{"formula": "Ca2CdTe3", "sg": "P-3m1", "xc": "r²SCAN+D4", "conduction-band effective mass [m_0]": 0.38}
{"formula": "Sn2Se3S", "sg": "Pmn2_1", "xc": "r²SCAN+rVV10", "conduction-band effective mass [m_0]": 0.35}
{"formula": "CuAgP2N4", "sg": "P222_1", "case": "2/2 superlattice", "xc": "r²SCAN", "conduction-band effective mass [m_0]": 0.46}
{"formula": "CuAgCdSiS2Te2", "sg": "C2", "xc": "LDA", "remark": "doubtful: the gap is so narrow that the bands may be inverted", "conduction-band effective mass [m_0]": 0.12}
{"formula": "Cs2HI", "sg": "P4/mbm", "case": "ε_biax = -0.5% in the (001) plane", "xc": "PBEsol", "conduction-band effective mass [m_0]": 0.60}
{"formula": "AgBiZrS4", "sg": "Imma", "xc": "r²SCAN", "conduction-band effective mass [m_0]": 0.51}
{"formula": "Cs2Rb2P2O7", "sg": "C2/m", "xc": "r²SCAN", "conduction-band effective mass [m_0]": 0.45}
{"formula": "C10H14O4Pt", "sg": "P-1", "xc": "r²SCAN+D3(BJ)-ATM+SOC", "remark": "doubtful", "conduction-band effective mass [m_0]": 2.66}
{"formula": "BaAgSbSe3", "sg": "C2/c", "xc": "r²SCAN+rVV10", "conduction-band effective mass [m_0]": 0.68}
{"formula": "SrAgAlF6", "sg": "P-31c", "xc": "r²SCAN", "conduction-band effective mass [m_0]": 0.63}
{"formula": "K2InAsI6", "sg": "R3", "xc": "HSE06", "conduction-band effective mass [m_0]": 0.21}
{"formula": "Ba2CaP2", "sg": "P2_1/c", "xc": "r²SCAN+rVV10", "conduction-band effective mass [m_0]": 1.20}